First-principles data

r2SCAN+U+rVV10 run on TlFe2Cl6 (C2) finished: effective mass of electrons = 12.00 m_e
r2SCAN+rVV10 run on Ba6ZrS8 (Fm-3m) finished: effective mass of electrons = 0.73 m_e
r2SCAN+rVV10 run on K2PtTeS (Imm2) finished: effective mass of electrons = 0.55 m_e
DFT (LDA) run on BeCdGe2P4 (I-4) (remark: doubtful) finished: effective mass of electrons = 0.39 m_e
DFT (PBEsol) run on Cs6OTeS (P3m1) finished: effective mass of electrons = 0.32 m_e
SCAN run on FrLiHgTe2 (I-4m2) finished: effective mass of electrons = 0.11 m_e
MVS run on La2STeH2 (P-3m1), +3% uniaxial strain along [1-100] finished: effective mass of electrons = 0.40 m_e
DFT (r2SCAN) run on Li2B6O9F2 (Cc) finished: effective mass of electrons = 0.66 m_e
r2SCAN+rVV10 run on C2H3KN8O2 (P-1) finished: effective mass of electrons = 2.70 m_e
r2SCAN+rVV10 run on BaPbBr4 (P4/mmm) finished: effective mass of electrons = 0.39 m_e
DFT (PBEsol) run on Pb4Sn2STe5 (P3m1) (remark: doubtful: the gap is so narrow that the bands may be inverted) finished: effective mass of electrons = 0.11 m_e
hybrid DFT (HSE06) run on Ag2HgSiSeTe3 (Cm) finished: effective mass of electrons = 0.11 m_e
DFT (r2SCAN) run on LaYS3 (Pnma) finished: effective mass of electrons = 0.48 m_e
r2SCAN+rVV10 run on BaLuCuTe2Se (Cmcm) finished: effective mass of electrons = 0.44 m_e
hybrid DFT (HSE06) run on MgScInSiO6 (R3), constrained to the MgAlInSiO6 lattice finished: effective mass of electrons = 0.46 m_e
r2SCAN+rVV10 run on KAg3HfS4 (P-43m) finished: effective mass of electrons = 0.35 m_e
r2SCAN+U run on Cs2TlVOF5 (I4mm) finished: effective mass of electrons = 14.00 m_e
r2SCAN+U run on MnSO4 (F-43m) finished: effective mass of electrons = 0.67 m_e
r2SCAN+U run on Sr3CrTi2O9 (C2/m) finished: effective mass of electrons = 0.85 m_e
DFT (r2SCAN) run on NaCa2HgF8 (Pmmm) finished: effective mass of electrons = 24.00 m_e
r2SCAN+rVV10 run on Cu2WTe4 (P-42m) finished: effective mass of electrons = 1.00 m_e
r2SCAN+rVV10 run on SnSe (P21/m), uniaxial [100] strain of -3% finished: effective mass of electrons = 0.19 m_e
DFT (r2SCAN) run on CsK2AlF6 (P21/c) finished: effective mass of electrons = 0.58 m_e
r2SCAN+rVV10 run on CuInUSe3 (Cmcm) finished: effective mass of electrons = 2.40 m_e
DFT (r2SCAN) run on NaSb(PO4)2 (C2/m) finished: effective mass of electrons = 0.95 m_e
DFT (r2SCAN) run on CaHoCuS3 (Cmcm) finished: effective mass of electrons = 0.71 m_e
DFT (r2SCAN) run on Rb4OsO4 (C2/m) finished: effective mass of electrons = 12.00 m_e
rVV10 run on C10H10O4Te2 (P-1) (remark: doubtful) finished: effective mass of electrons = 1.58 m_e
r2SCAN+rVV10 run on C15H14Cl2FNO3 (P-1) finished: effective mass of electrons = 17.00 m_e
optB88-vdW run on Ge2SnF8 (C2/m) finished: effective mass of electrons = 1.23 m_e
DFT (r2SCAN) run on Cu2CdSn3S8 (R-3m) finished: effective mass of electrons = 0.23 m_e
DFT (r2SCAN) run on CaTi2O5 (Cmcm) finished: effective mass of electrons = 1.50 m_e